First-principles data

We ran r2SCAN+rVV10 on ordered Cs0.5Rb0.5GdTe2 [P-6m2] and found that its quadrupole coupling size (Rb) is 12.3 MHz, its highest NQR line (Rb) is 6.14 MHz, its field gradient Vzz (Gd) is 0.91 ×10²¹ V/m², its field gradient's asymmetry (Gd) is 0.13, its quadrupole coupling size (Gd) is 27.8 MHz and its highest NQR line (Gd) is 14.0 MHz.

When MnTe4V [P2/m] is calculated with r2SCAN+rVV10, the quadrupole coupling size (V) is 5.35 MHz and the highest NQR line (V) is 1.05 MHz.

When CuF5Ge [Immm] is calculated with r2SCAN, the quadrupole coupling size (Ge) is 60.6 MHz and the highest NQR line (Ge) is 10.1 MHz.

We ran r2SCAN on AuBiMg4 [P4/mmm] and found that its quadrupole coupling size (Bi) is 169 MHz and its highest NQR line (Bi) is 28.2 MHz.